PBEsol+U run on U3O8 (Cmmm, orthorhombic) finished: frequency of the most intense infrared-active mode = 467 cm-1, integrated intensity of the strongest infrared band = 5381 km/mol per formula unit, volume-normalized sum of all IR mode intensities = 122.13 km/mol per Å³, fraction of the total IR intensity in the strongest line = 26 %, maximum zone-center phonon frequency without the nonanalytic correction = 725 cm-1